DFT results

We ran MACE-MPA-0 (machine-learned potential) on Y2SbTe (P4/mmm) and found that its cell volume is 118.5 Å³ and its number of atoms in the cell is 4.
When Ta$_2$Nb$_2$CN$_3$ (I4/mmm) is calculated with r²SCAN, the conventional cell volume (Z = 2) is 173.4 Å³.
When fcc titanium is calculated with GGA-PBEsol, the unit-cell volume (4 atoms) is 66.76 Å³.
We ran r²SCAN on RaPd2S4 (P21/m) and found that its cell volume V (14 atoms) is 324.9 Å³.
When Ni3Al (Cmmm) is calculated with EAM (force field), the unit cell volume is 88.44 Å³ and the number of formula units Z is 2.
We ran GGA-PBEsol on Rb$_5$KO$_2$Te (P4/mmm) and found that its unit cell volume (9 atoms) is 334.3 Å³.
When Cd$_3$Ge$_3$S$_2$Se$_2$Te$_2$ (Cm) is calculated with SG4, the unit cell volume (Z = 2) is 537.2 Å³ and the volume per atom is 22.38 Å³.
We ran r²SCAN on dihafnium nitride (P4$_2$/mnm) and found that its conventional cell volume (6 atoms) is 91.49 Å³ and its volume per atom is 15.25 Å³.
When Hf$_2$CGe (R3m) is calculated with vdW-DF3-opt1, the unit-cell volume (hexagonal axes, Z = 3) is 187.5 Å³ and the volume per atom is 15.62 Å³.
We ran rSCAN on Rh$_5$Pd (P4/mmm) and found that its cell volume is 83.61 Å³ and its number of atoms in the cell is 6.
We ran SevenNet-0 (machine-learned potential) on Mg2SiGeO6 (Cm) and found that its volume of the unit cell (20 atoms) is 217.2 Å³.
When ZnInN (P4/nmm) is calculated with r2SCAN+rVV10, the unit cell volume is 103.6 Å³, the number of formula units Z is 2 and the volume per atom is 17.27 Å³.
We ran r²SCAN on BaSb2O(BO3)2 (P63/m) and found that its unit cell volume (Z = 6) is 1023 Å³.
When Ni$_3$Au$_2$Ga$_2$ (R$\bar{3}$m) is calculated with PET-OMat-S (machine-learned potential), the unit cell volume (hexagonal axes, Z = 3) is 301.3 Å³.
We ran r2SCAN+rVV10 on In$_2$RuMoSe$_6$ (R$\bar{3}$m) and found that its volume of the unit cell (hexagonal axes, Z = 3) is 694.8 Å³.
When LaYSiI$_2$ (C2/m) is calculated with r2SCAN+rVV10, the cell volume (20 atoms) is 652.2 Å³.
When C$_7$H$_5$NO$_5$ (P$\bar{1}$) is calculated with rVV10 (remark: doubtful: the cell isn't fully relaxed), the unit cell volume (36 atoms) is 347.4 Å³ and the volume per atom is 9.649 Å³.
We ran r2SCAN+D3 on alpha-cesium chloride and found that its cell volume V (Z = 1) is 69.26 Å³.
When Co$_4$Al$_2$InGe (Pmmm) is calculated with r²SCAN, the conventional cell volume (Z = 1) is 99.39 Å³ and the volume per atom is 12.42 Å³.
When RuOs$_3$Si$_4$ (Im$\bar{3}$m) is calculated with LDA, the unit cell volume (Z = 2) is 197.6 Å³ and the volume per atom is 12.35 Å³.
When NbNi$_4$Co (F$\bar{4}$3m) is calculated with HSE (remark: doubtful), the unit cell volume (24 atoms) is 286.7 Å³ and the volume per atom is 11.95 Å³.
When Sb2SiS6 (C2/c) is calculated with r2SCAN+rVV10, the unit cell volume is 905.0 Å³ and the number of formula units Z is 4.
We ran HSE on ditungsten boride (I4/mcm) and found that its unit-cell volume is 146.2 Å³ and its number of formula units Z is 4.
We ran r²SCAN on potassium cyanide (R3m) and found that its unit cell volume (hexagonal axes, 9 atoms) is 173.6 Å³.